{"compound": "Nb₂Cr₃Mn", "space_group": "P6₃/mmc, no. 194", "method": "r²SCAN", "Nb-4d N(E_F) per eV per Nb atom": 0.62, "Cr-3d N(E_F) per eV per Cr atom": 0.77, "Mn-3d N(E_F) per eV per Mn atom": 0.79}
{"compound": "LaMg₅Rh₆", "space_group": "Cmmm, no. 65", "method": "r²SCAN", "La-5d N(E_F) per eV per La atom": 0.22, "La-4f N(E_F) per eV per La atom": 0.031, "Rh-4d N(E_F) per eV per Rh atom": 0.59}
{"compound": "TiNbPd2", "space_group": "P4/mmm", "method": "r²SCAN", "Ti-3d N(E_F) per eV per Ti atom": 1.18, "Nb-4d N(E_F) per eV per Nb atom": 1.25, "Pd-4d N(E_F) per eV per Pd atom": 0.31}
{"compound": "SrMg₃Rh", "space_group": "P2₁/m, no. 11", "method": "r²SCAN", "Sr-4d N(E_F) per eV per Sr atom": 0.64, "Rh-4d N(E_F) per eV per Rh atom": 0.49}
{"compound": "Fe₄NiIr₇", "space_group": "P3̄m1, no. 164", "method": "r²SCAN", "Fe-3d N(E_F) per eV per Fe atom": 0.77, "Ni-3d N(E_F) per eV per Ni atom": 0.92, "Ir-5d N(E_F) per eV per Ir atom": 0.88}
{"compound": "Y₁₁Zn₄Al₉", "space_group": "Cmmm, no. 65", "method": "r²SCAN", "Y-4d N(E_F) per eV per Y atom": 0.77, "Zn-3d N(E_F) per eV per Zn atom": 0.019, "Al-3p N(E_F) per eV per Al atom": 0.22}
{"compound": "Sc₄Co₃Ir", "space_group": "Pmmm, no. 47", "method": "r²SCAN", "Sc-3d N(E_F) per eV per Sc atom": 0.20, "Co-3d N(E_F) per eV per Co atom": 0.13, "Ir-5d N(E_F) per eV per Ir atom": 0.064}
{"compound": "NiPd₂Cu", "space_group": "Fm3̄m, no. 225", "method": "r²SCAN", "Ni-3d N(E_F) per eV per Ni atom": 1.99, "Pd-4d N(E_F) per eV per Pd atom": 0.51, "Cu-3d N(E_F) per eV per Cu atom": 0.20}
{"compound": "Rh₆IrZn", "space_group": "C2/m, no. 12", "method": "r²SCAN", "Rh-4d N(E_F) per eV per Rh atom": 1.07, "Ir-5d N(E_F) per eV per Ir atom": 1.12, "Zn-3d N(E_F) per eV per Zn atom": 0.024}
{"compound": "BaAl₂", "space_group": "C2/m, no. 12", "method": "r²SCAN", "Ba-5d N(E_F) per eV per Ba atom": 0.60, "Al-3p N(E_F) per eV per Al atom": 0.36}
{"compound": "In₇Sn₂Bi₃", "space_group": "P2/m, no. 10", "method": "r2SCAN+rVV10", "In-5s N(E_F) per eV per In atom": 0.12, "In-5p N(E_F) per eV per In atom": 0.27, "Sn-5s N(E_F) per eV per Sn atom": 0.060, "Sn-5p N(E_F) per eV per Sn atom": 0.48, "Bi-6s N(E_F) per eV per Bi atom": 0.037, "Bi-6p N(E_F) per eV per Bi atom": 0.44}
{"compound": "SrAu₁₁Sn", "space_group": "C2/m, no. 12", "method": "r²SCAN", "Sr-4d N(E_F) per eV per Sr atom": 0.28, "Au-5d N(E_F) per eV per Au atom": 0.073, "Sn-5s N(E_F) per eV per Sn atom": 0.084, "Sn-5p N(E_F) per eV per Sn atom": 0.44}
{"compound": "TiIrO₄", "space_group": "Cmmm, no. 65", "method": "r²SCAN", "Ti-3d N(E_F) per eV per Ti atom": 0.17, "Ir-5d N(E_F) per eV per Ir atom": 1.19, "O-2p N(E_F) per eV per O atom": 0.22}
{"compound": "Ti₇Sn₄", "space_group": "R3̄m, no. 166", "method": "r²SCAN", "Ti-3d N(E_F) per eV per Ti atom": 0.72, "Sn-5s N(E_F) per eV per Sn atom": 0.008, "Sn-5p N(E_F) per eV per Sn atom": 0.14}
{"compound": "Ti₃VIn₂", "space_group": "P3̄m1, no. 164", "method": "r²SCAN", "Ti-3d N(E_F) per eV per Ti atom": 0.96, "V-3d N(E_F) per eV per V atom": 0.86, "In-5s N(E_F) per eV per In atom": 0.007, "In-5p N(E_F) per eV per In atom": 0.065}
{"compound": "Au₂InTe₃", "space_group": "Cc, no. 9", "method": "r2SCAN+rVV10", "Au-5d N(E_F) per eV per Au atom": 0.26, "In-5s N(E_F) per eV per In atom": 0.017, "In-5p N(E_F) per eV per In atom": 0.067, "Te-5s N(E_F) per eV per Te atom": 0.009, "Te-5p N(E_F) per eV per Te atom": 0.50}
{"compound": "VNiRuPt", "space_group": "Pmmm, no. 47", "method": "r²SCAN", "V-3d N(E_F) per eV per V atom": 0.86, "Ni-3d N(E_F) per eV per Ni atom": 0.52, "Ru-4d N(E_F) per eV per Ru atom": 0.65, "Pt-5d N(E_F) per eV per Pt atom": 0.25}
{"compound": "ScPd₃Zn₂", "space_group": "Cmmm, no. 65", "method": "r²SCAN", "Sc-3d N(E_F) per eV per Sc atom": 0.34, "Pd-4d N(E_F) per eV per Pd atom": 0.094, "Zn-3d N(E_F) per eV per Zn atom": 0.006}
{"compound": "WFeNi₂", "space_group": "I4̄m2, no. 119", "method": "r²SCAN", "W-5d N(E_F) per eV per W atom": 0.67, "Fe-3d N(E_F) per eV per Fe atom": 0.91, "Ni-3d N(E_F) per eV per Ni atom": 0.78}
{"compound": "SrCaY2Te4", "space_group": "P2/m", "method": "r2SCAN+rVV10", "Sr-4d N(E_F) per eV per Sr atom": 0.37, "Ca-3d N(E_F) per eV per Ca atom": 0.31, "Y-4d N(E_F) per eV per Y atom": 1.15, "Te-5s N(E_F) per eV per Te atom": 0.004, "Te-5p N(E_F) per eV per Te atom": 0.067}
{"compound": "NbNiTe₂", "space_group": "P2₁/c, no. 14", "method": "r2SCAN+rVV10", "Ni-3d N(E_F) per eV per Ni atom": 0.42, "Nb-4d N(E_F) per eV per Nb atom": 0.88, "Te-5s N(E_F) per eV per Te atom": 0.008, "Te-5p N(E_F) per eV per Te atom": 0.19}
{"compound": "ScCu₉Sn₂", "space_group": "R3̄m, no. 166", "method": "r²SCAN", "Sc-3d N(E_F) per eV per Sc atom": 1.44, "Cu-3d N(E_F) per eV per Cu atom": 0.14, "Sn-5s N(E_F) per eV per Sn atom": 0.089, "Sn-5p N(E_F) per eV per Sn atom": 0.43}
{"compound": "Ca4Zn2Ga", "space_group": "R-3m", "method": "r²SCAN", "Ca-3d N(E_F) per eV per Ca atom": 0.66, "Zn-3d N(E_F) per eV per Zn atom": 0.003, "Ga-4s N(E_F) per eV per Ga atom": 0.056, "Ga-4p N(E_F) per eV per Ga atom": 0.21}
{"compound": "Ho₂Au₂Sn", "space_group": "P4₂/mnm, no. 136", "method": "r²SCAN", "Ho-5d N(E_F) per eV per Ho atom": 0.42, "Au-5d N(E_F) per eV per Au atom": 0.036, "Sn-5s N(E_F) per eV per Sn atom": 0.027, "Sn-5p N(E_F) per eV per Sn atom": 0.25}
{"compound": "CoNi₂Zn₃", "space_group": "Cmmm, no. 65", "method": "r²SCAN", "Co-3d N(E_F) per eV per Co atom": 0.49, "Ni-3d N(E_F) per eV per Ni atom": 0.36, "Zn-3d N(E_F) per eV per Zn atom": 0.010}
{"compound": "Ca₂GaGe₂", "space_group": "P4/mbm, no. 127", "method": "r²SCAN", "Ca-3d N(E_F) per eV per Ca atom": 0.34, "Ga-4s N(E_F) per eV per Ga atom": 0.13, "Ga-4p N(E_F) per eV per Ga atom": 0.29, "Ge-4s N(E_F) per eV per Ge atom": 0.032, "Ge-4p N(E_F) per eV per Ge atom": 0.35}
{"compound": "PdAuSi", "space_group": "F4̄3m, no. 216", "method": "r²SCAN", "Pd-4d N(E_F) per eV per Pd atom": 0.33, "Au-5d N(E_F) per eV per Au atom": 0.15, "Si-3p N(E_F) per eV per Si atom": 0.50}
{"compound": "K₃Ag", "space_group": "Fm3̄m, no. 225", "method": "r²SCAN", "Ag-4d N(E_F) per eV per Ag atom": 0.007}
{"compound": "Nb₂V₃Rh", "space_group": "P6₃/mmc, no. 194", "method": "r²SCAN", "Nb-4d N(E_F) per eV per Nb atom": 0.81, "V-3d N(E_F) per eV per V atom": 0.98, "Rh-4d N(E_F) per eV per Rh atom": 0.62}
{"compound": "antiperovskite Pr3AlC", "space_group": "Pm-3m", "method": "r²SCAN", "Pr-5d N(E_F) per eV per Pr atom": 0.32, "Al-3p N(E_F) per eV per Al atom": 0.48, "C-2p N(E_F) per eV per C atom": 0.44}
{"compound": "CoHf₃S₆", "space_group": "R3̄, no. 148", "method": "r²SCAN", "Co-3d N(E_F) per eV per Co atom": 0.32, "Hf-5d N(E_F) per eV per Hf atom": 0.66, "S-3p N(E_F) per eV per S atom": 0.087}
{"compound": "Ca₂Pd₃PtSi₄", "space_group": "P4̄m2, no. 115", "method": "r²SCAN", "Ca-3d N(E_F) per eV per Ca atom": 0.36, "Pd-4d N(E_F) per eV per Pd atom": 0.23, "Pt-5d N(E_F) per eV per Pt atom": 0.45, "Si-3p N(E_F) per eV per Si atom": 0.43}